DFT results

According to r²SCAN, CaPdBN (space group P4/nmm) has an E_hull of 11 meV atom⁻¹, a cohesive energy per atom of 5.33 eV/atom, an electronic DOS g(E_F) of 0.09 per eV per atom, a γ_band of 0.88 mJ/(mol K²) and a volumetric mass density of 5.28 g cm⁻³.

According to PBEsol+DMFT, TaTiMoAl8Ni (space group P3m1) has a linear specific heat coefficient γ of 10.03 mJ/(mol K²).